crystal & space group & method & bulk modulus [GPa] \\
\hline
CuZn2Al & Pmm2 & r²SCAN & 112 \\